LaCu2Sn2 in C2/m by r2SCAN -> electric field gradient (EFG) Vzz at lanthanum nuclei 4.24 ×10²¹ V/m², (Vxx − Vyy)/Vzz at the La site 0.53, unsigned quadrupole coupling constant (QCC) of La 21.1 MHz, highest La NQR frequency 4.39 MHz, electric field gradient (EFG) Vzz at copper nuclei -0.95 ×10²¹ V/m², (Vxx − Vyy)/Vzz at the Cu site 0.77
SrLa2Sn9 in P4/mmm by r2SCAN -> electric field gradient (EFG) Vzz at strontium nuclei 0.55 ×10²¹ V/m², (Vxx − Vyy)/Vzz at the Sr site 0.00, unsigned quadrupole coupling constant (QCC) of Sr 4.05 MHz, highest Sr NQR frequency 0.675 MHz, electric field gradient (EFG) Vzz at lanthanum nuclei -0.25 ×10²¹ V/m², (Vxx − Vyy)/Vzz at the La site 0.00
Y3Pd2In2 in Cmmm by r2SCAN -> electric field gradient (EFG) Vzz at palladium nuclei -13.9 ×10²¹ V/m², (Vxx − Vyy)/Vzz at the Pd site 0.76, unsigned quadrupole coupling constant (QCC) of Pd 223 MHz, highest Pd NQR frequency 61.2 MHz, electric field gradient (EFG) Vzz at indium nuclei -7.14 ×10²¹ V/m², (Vxx − Vyy)/Vzz at the In site 0.40
CsZnAlAs₂ in Cmme, no. 67 by r2SCAN+rVV10 -> electric field gradient (EFG) Vzz at cesium nuclei -1.62 ×10²¹ V/m², (Vxx − Vyy)/Vzz at the Cs site 0.29, unsigned quadrupole coupling constant (QCC) of Cs 0.135 MHz, highest Cs NQR frequency 0.029 MHz, electric field gradient (EFG) Vzz at zinc nuclei -18.2 ×10²¹ V/m², (Vxx − Vyy)/Vzz at the Zn site 0.04
RbFeMo₂O₈ (rubidium iron molybdate) in P-3m1, no. 164 by r2SCAN+U -> electric field gradient (EFG) Vzz at molybdenum nuclei 1.93 ×10²¹ V/m², (Vxx − Vyy)/Vzz at the Mo site 0.01, unsigned quadrupole coupling constant (QCC) of Mo 1.03 MHz, highest Mo NQR frequency 0.308 MHz
K₃CaIr₂O₉ in P6₃/mmc, no. 194 by r2SCAN -> electric field gradient (EFG) Vzz at calcium nuclei 0.53 ×10²¹ V/m², (Vxx − Vyy)/Vzz at the Ca site 0.00, unsigned quadrupole coupling constant (QCC) of Ca 0.526 MHz, highest Ca NQR frequency 0.113 MHz
Ba₂InGaN in P2₁/m, no. 11 by r2SCAN+rVV10 -> electric field gradient (EFG) Vzz at indium nuclei -17.3 ×10²¹ V/m², (Vxx − Vyy)/Vzz at the In site 0.33, unsigned quadrupole coupling constant (QCC) of In 323 MHz, highest In NQR frequency 53.4 MHz, electric field gradient (EFG) Vzz at gallium nuclei -14.4 ×10²¹ V/m², (Vxx − Vyy)/Vzz at the Ga site 0.49
Zr3NbZn4 in P4/mmm by r2SCAN -> electric field gradient (EFG) Vzz at niobium nuclei 0.51 ×10²¹ V/m², (Vxx − Vyy)/Vzz at the Nb site 0.00, unsigned quadrupole coupling constant (QCC) of Nb 3.98 MHz, highest Nb NQR frequency 0.663 MHz
Ca₂InAlF₈ in P2/m, no. 10 by r2SCAN -> electric field gradient (EFG) Vzz at calcium nuclei 3.32 ×10²¹ V/m², (Vxx − Vyy)/Vzz at the Ca site 0.22, unsigned quadrupole coupling constant (QCC) of Ca 3.28 MHz, highest Ca NQR frequency 0.699 MHz, electric field gradient (EFG) Vzz at indium nuclei -9.15 ×10²¹ V/m², (Vxx − Vyy)/Vzz at the In site 0.59
Y₂TiPt₄Ge₃ in P-4m2, no. 115 by r2SCAN -> electric field gradient (EFG) Vzz at yttrium nuclei -3.86 ×10²¹ V/m², (Vxx − Vyy)/Vzz at the Y site 0.37, electric field gradient (EFG) Vzz at titanium nuclei -1.14 ×10²¹ V/m², (Vxx − Vyy)/Vzz at the Ti site 0.00, unsigned quadrupole coupling constant (QCC) of Ti 6.83 MHz, highest Ti NQR frequency 1.46 MHz
CaAg₃Sn₃ in R-3, no. 148 by r2SCAN -> electric field gradient (EFG) Vzz at calcium nuclei -1.63 ×10²¹ V/m², (Vxx − Vyy)/Vzz at the Ca site 0.00, unsigned quadrupole coupling constant (QCC) of Ca 1.61 MHz, highest Ca NQR frequency 0.345 MHz, electric field gradient (EFG) Vzz at silver nuclei 5.14 ×10²¹ V/m², (Vxx − Vyy)/Vzz at the Ag site 0.13
Y₁₀Si₆B in P-31m, no. 162 by r2SCAN -> electric field gradient (EFG) Vzz at silicon nuclei 3.14 ×10²¹ V/m², (Vxx − Vyy)/Vzz at the Si site 0.03